monoclinic Ra₂AcIrO₆ [C2/m] was studied in DFT (r2SCAN), where its mean spins with what they induce (Ir) equals 1.98 μB.
Within DFT (r2SCAN), orthorhombic Sc₆IrAg₅ [Cmmm] is found to have a calculated band gap with spin-orbit coupling of 0.00 eV.
Within r²SCAN+rVV10, RbYbCl3 [P63/mmc] is found to have an energy above hull of 72 meV/atom, a cohesive energy of 3.90 eV/atom, a density of 4.04 g/cm³ and a formation energy with spin-orbit coupling of -2.475 eV/atom.
Within r²SCAN+rVV10 with HSE06 band edges, α2-Ti₃Al(10-10)/tetragonal iron(II) fluoride (101) (remark: this method failed a lab check: a barrier's change between two metals on one substrate) is found to have an electron barrier of 2.09 eV and a hole barrier of 1.62 eV.
Within r²SCAN+rVV10, P substituting for O (site 5 of 5) in orthorhombic PbZrO₃ (1 in 24) is found to have a substitution energy of 6.16 eV.
Within DFT (r2SCAN), rhombohedral SrZr₄(AsO₄)₆ [R-3] is found to have a calculated least direct gap of 5.17 eV.
Cu12Zn5Ga2 [C2/m] was studied in DFT (r2SCAN), where its electrons per atom (filled shells, Ga 4p) equals 3.0 and its band centre from the Fermi level (filled shells, Ga 4p) equals -3.82 eV.
tetragonal Cr₂B [I4/mcm] was studied in DFT (r2SCAN), where its resistivity times mean free path along worst axis equals 13.5 ×10⁻¹⁶ Ω m².
Within DFT-PBEsol, Ir substituting for Ru in orthorhombic RuNi₃Al₄ [Cmmm] (1 in 4) is found to have a substitution energy of -0.37 eV.
Within DFT (r2SCAN), LaAgF4 [P-6] is found to have a density of 6.12 g/cm³, an energy above competing phases of 17 meV/atom and a cohesive energy of 5.09 eV/atom.
Within r²SCAN+U, triclinic Zn₂Co₃O₈ [P-1] is found to have a largest spin moment within a sphere of 1.01 μB.
Interstitial H in LiInMo3O8 [P3m1] (in the growth that favours it most) was studied in r²SCAN with HSE06 band edges, where its formation energy with Fermi level in mid gap equals 1.02 eV.